Calculated properties

Task: estimate the r²SCAN+U result for CoIrAsO6 (space group P-31c).
Answer: per-axis rms displacement of Co atoms from equilibrium at 0 K 0.041 Å, per-axis rms displacement of Ir atoms from equilibrium at 0 K 0.026 Å, per-axis rms displacement of As atoms from equilibrium at 0 K 0.034 Å and per-axis rms displacement of O atoms from equilibrium at 0 K 0.052 Å

Q: What does DFT-r2SCAN give for LaMgNiN₂ (space group Pmmn)?
A: The cell volume per atom is 16.0 Å³/atom.

Task: estimate the DFT-r2SCAN result for Sn₄SSeTe₂ (space group R3m) (+3.6% biaxial strain in (112̄0), no Poisson relaxation) (remark: doubtful: the cells may differ in a second way, such as a distortion that only some of them made, so their differences needn't come from the stated change).
Answer: lowest ω_opt(Γ) (< 0 if imaginary) 23.61 1/cm

Task: estimate the DFT-r2SCAN result for TiVGa (space group P4/nmm).
Answer: interband ε_2 averaged over 800–2500 nm 30